First-principles data

* UGeSe4 (P2/m): r2SCAN+rVV10 E_hull 214 meV/atom, cohesive energy 4.17 eV per atom, mass density 6.26 g/cc, energy of formation including the spin-orbit interaction -0.730 eV per atom
* LaEuAu2 intermetallic (P21/m): r2SCAN meta-GGA bare plasma frequency ωpl 2.43 eV, Fermi-surface rms average of vF 2.77 ×10⁵ m/s, λ × ρ0 25.3 ×10⁻¹⁶ Ω m², ωp,min 2.33 eV, largest principal value of ωp 2.56 eV, ρλ product along the best axis 22.4 ×10⁻¹⁶ Ω m²
* LaRh2Al3 (Cmcm): r2SCAN meta-GGA real part of the relative permittivity at 633 nm -4.6, optical dielectric constant (imaginary part, 633 nm) 13
* potassium calcium tin telluride K2CaSnTe4 (I-42m): r2SCAN+rVV10 effective mass of electrons 0.44 m_e